ZnCrZr2 [P4/mmm] by PBEsol+DMFT → electronic heat capacity coefficient γ 14.016 mJ/(mol K²)
RhZn [Pm-3m], (110) surface, 18.9 Å film by PBEsol+DMFT → electronic heat capacity coefficient γ 3.386 mJ/(mol K²)
NiFe3N [Pm-3m] by PBEsol+DMFT → electronic heat capacity coefficient γ 119.30 mJ/(mol K²)
TiYGe(100) slab [I4/mmm], film 6.0 angstroms in thickness by PBEsol+DMFT → electronic heat capacity coefficient γ 18.729 mJ/(mol K²)